AgIn2PSe2 (space group I-4m2) was studied in r2SCAN with spin–orbit coupling (remark: The undoped crystal's own electrons and holes change the coefficient by 10 μV/K or more up to 10¹⁹ per cm³ at 600 K and up to 10¹⁹ at 900 K, and the second set's often at heavier doping and lower temperature too. Those values, of which some even have their sign reversed, hang on the gap, and on giving electrons and holes the same relaxation time. r2SCAN usually makes a gap too narrow. HSE06 gives these bands a gap of 0.81 eV), where its undoped Seebeck coefficient (a, 300 K) equals -446 μV/K, its undoped Seebeck coefficient (a, 600 K) equals -206 μV/K, its undoped Seebeck coefficient (a, 900 K) equals -131 μV/K, its undoped Seebeck coefficient (c, 300 K) equals -460 μV/K, its undoped Seebeck coefficient (c, 600 K) equals -240 μV/K and its undoped Seebeck coefficient (c, 900 K) equals -181 μV/K.
barium magnesium silicide (BaMgSi) (space group Pnma) was studied in r2SCAN with spin–orbit coupling (remark: The undoped crystal's own electrons and holes change the coefficient by 10 μV/K or more up to 10¹⁸ per cm³ at 300 K, up to 10¹⁹ at 600 K and up to 10²⁰ at 900 K, and the second set's often at heavier doping and lower temperature too. Those values hang on the gap, and on giving electrons and holes the same relaxation time. r2SCAN usually makes a gap too narrow. HSE06 gives these bands a gap of 0.37 eV), where its undoped Seebeck coefficient (a, 300 K) equals 182 μV/K, its undoped Seebeck coefficient (a, 600 K) equals 109 μV/K, its undoped Seebeck coefficient (a, 900 K) equals 70 μV/K, its undoped Seebeck coefficient (b, 600 K) equals -62 μV/K and its undoped Seebeck coefficient (b, 900 K) equals -55 μV/K.
MgIn2GeN4 (space group I-42m) was studied in r2SCAN with spin–orbit coupling (remark: The undoped crystal's own electrons and holes change the coefficient by 10 μV/K or more up to 10¹⁸ per cm³ at 900 K, and the second set's often at heavier doping and lower temperature too. Those values hang on the gap, and on giving electrons and holes the same relaxation time. r2SCAN usually makes a gap too narrow. HSE06 gives these bands a gap of 1.94 eV), where its undoped Seebeck coefficient (a, 900 K) equals -547 μV/K and its undoped Seebeck coefficient (c, 900 K) equals -511 μV/K.
fcc LaH3 was studied in r2SCAN with spin–orbit coupling (remark: The undoped crystal's own electrons and holes change the coefficient by 10 μV/K or more up to 10¹⁸ per cm³ at 300 K, up to 10¹⁹ at 600 K and up to 10²⁰ at 900 K, and the second set's often at heavier doping and lower temperature too. Those values hang on the gap, and on giving electrons and holes the same relaxation time. r2SCAN usually makes a gap too narrow. HSE06 gives these bands a gap of 0.21 eV), where its undoped Seebeck coefficient (300 K) equals 39 μV/K, its undoped Seebeck coefficient (600 K) equals 19 μV/K and its undoped Seebeck coefficient (900 K) equals 6 μV/K.
Ag2Ga2Se3S (space group C2) was studied in r2SCAN with spin–orbit coupling (remark: The undoped crystal's own electrons and holes change the coefficient by 10 μV/K or more up to 10¹⁸ per cm³ at 900 K, and the second set's often at heavier doping and lower temperature too. Those values hang on the gap, and on giving electrons and holes the same relaxation time. r2SCAN usually makes a gap too narrow. HSE06 gives these bands a gap of 1.61 eV), where its undoped Seebeck coefficient (600 K) equals -659 μV/K and its undoped Seebeck coefficient (900 K) equals -466 μV/K.
ordered Mg0.5Hg0.5Te (space group R3m) was studied in HSE06 with spin–orbit coupling, where its undoped Seebeck coefficient (a, 600 K) equals -382 μV/K, its undoped Seebeck coefficient (a, 900 K) equals -272 μV/K, its undoped Seebeck coefficient (c, 600 K) equals -566 μV/K and its undoped Seebeck coefficient (c, 900 K) equals -368 μV/K.
the Mg-Hf-Pd-Bi compound MgHfPd2Bi2 (space group I-42d) was studied in HSE06 with spin–orbit coupling, where its undoped Seebeck coefficient (300 K) equals 37 μV/K, its undoped Seebeck coefficient (600 K) equals 34 μV/K and its undoped Seebeck coefficient (900 K) equals 23 μV/K.
Within HSE06 with spin–orbit coupling, CaZnGe (space group P-6m2) is found to have a undoped Seebeck coefficient (300 K) of -13 μV/K and a undoped Seebeck coefficient (600 K) of -10 μV/K.
Cu2HgSnSeS3 (space group Cm) was studied in HSE06 with spin–orbit coupling, where its undoped Seebeck coefficient (600 K) equals -355 μV/K and its undoped Seebeck coefficient (900 K) equals -225 μV/K.
scandium platinum silicide (ScPt2Si) (space group Cmcm) was studied in r2SCAN with spin–orbit coupling (remark: The undoped crystal's own electrons and holes change the coefficient by 10 μV/K or more up to 10²¹ per cm³ at 300 K, up to 10²¹ at 600 K and up to 10²¹ at 900 K, and the second set's often at heavier doping and lower temperature too. Those values hang on the overlap, and on giving electrons and holes the same relaxation time), where its undoped Seebeck coefficient (c, 300 K) equals -3 μV/K, its undoped Seebeck coefficient (c, 600 K) equals -10 μV/K and its undoped Seebeck coefficient (c, 900 K) equals -17 μV/K.
Within HSE06 with spin–orbit coupling, Ag5(PO4)Se (space group P4/nmm) is found to have a undoped Seebeck coefficient (a, 900 K) of -52 μV/K and a undoped Seebeck coefficient (c, 900 K) of -578 μV/K.
Within HSE06 hybrid DFT, half-Heusler HoNiSb is found to have a undoped Seebeck coefficient (300 K) of 230 μV/K, a undoped Seebeck coefficient (600 K) of 101 μV/K and a undoped Seebeck coefficient (900 K) of 55 μV/K.
Cu2GaAlSe4 (space group I-4) was studied in HSE06 with spin–orbit coupling, where its undoped Seebeck coefficient (900 K) equals -667 μV/K.
Within HSE06 with spin–orbit coupling, BaCu2SnS4 (space group P3121) is found to have a undoped Seebeck coefficient (a, 900 K) of -561 μV/K and a undoped Seebeck coefficient (c, 900 K) of -814 μV/K.
Within r2SCAN with spin–orbit coupling, SmAuSn (space group P63mc) (remark: The undoped crystal's own electrons and holes change the coefficient by 10 μV/K or more up to 10²⁰ per cm³ at 300 K, up to 10²⁰ at 600 K and up to 10²⁰ at 900 K, and the second set's often at heavier doping and lower temperature too. Those values, of which some even have their sign reversed, hang on the overlap, and on giving electrons and holes the same relaxation time. r2SCAN can close a real gap. In the DFT code and without spin-orbit coupling, HSE06 gives these bands no gap) is found to have a undoped Seebeck coefficient (a, 300 K) of -12 μV/K, a undoped Seebeck coefficient (a, 600 K) of -8 μV/K, a undoped Seebeck coefficient (a, 900 K) of -4 μV/K, a undoped Seebeck coefficient (c, 300 K) of -67 μV/K, a undoped Seebeck coefficient (c, 600 K) of -81 μV/K and a undoped Seebeck coefficient (c, 900 K) of -82 μV/K.
Within r2SCAN with spin–orbit coupling, ordered HfSe1.5S0.5 (space group P-3m1) (remark: The undoped crystal's own electrons and holes change the coefficient by 10 μV/K or more up to 10¹⁹ per cm³ at 900 K, and the second set's often at heavier doping and lower temperature too. Those values hang on the gap, and on giving electrons and holes the same relaxation time. r2SCAN usually makes a gap too narrow. HSE06 gives these bands a gap of 1.05 eV) is found to have a undoped Seebeck coefficient (a, 600 K) of 36 μV/K, a undoped Seebeck coefficient (a, 900 K) of -16 μV/K, a undoped Seebeck coefficient (c, 600 K) of 420 μV/K and a undoped Seebeck coefficient (c, 900 K) of 376 μV/K.